Q: What does HSE06 hybrid DFT give for LiMnI3 (C2/m, no. 12)?
A: The calculated layer band gap is 4.43 eV.

Task: estimate the r²SCAN+rVV10 result for Pt3TeS8 (R-3m).
Answer: calculated layer band gap 0.61 eV, calculated layer least direct gap 0.68 eV and calculated layer band gap with spin-orbit coupling 0.65 eV

Q: What does r²SCAN+rVV10 give for Pu3I7Cl (P3m1)?
A: The calculated layer band gap is 0.00 eV and the calculated layer gap of one spin is 3.90 eV.

Q: What does HSE06 hybrid DFT give for As3SeI7 (Cm, no. 8)?
A: The calculated layer band gap is 2.26 eV.

Task: estimate the HSE06 hybrid DFT result for Li2WBr6 (R-3).
Answer: calculated layer band gap 1.16 eV

Task: estimate the HSE06 hybrid DFT result for Ag2Te (P4212).
Answer: calculated layer band gap 1.36 eV

Q: What does HSE06 hybrid DFT give for NpHIBr (R3m, no. 160)?
A: The calculated layer band gap is 3.29 eV.

Q: What does HSE06 hybrid DFT give for SrThBr6 (Pmma, no. 51)?
A: The calculated layer band gap is 3.83 eV.

Q: What does HSE06 hybrid DFT give for InCl3 (R-3, no. 148)?
A: The calculated layer band gap is 5.40 eV.

Task: estimate the HSE06 hybrid DFT result for GdPuBr6 (C2).
Answer: calculated layer band gap 3.43 eV

Task: estimate the HSE06 hybrid DFT result for MoO2(TeO3) (P2_1/c, no. 14).
Answer: calculated layer band gap 3.89 eV

Task: estimate the HSE06 hybrid DFT result for MnBr2 (R-3m, no. 166).
Answer: calculated layer band gap 4.12 eV